Simulation summary

formula, symmetry, case, theory, volume [Å³/atom]
tetragonal Zn₂Cu, No. 129, -2.4% biaxial strain in the (001) plane, HISS, 13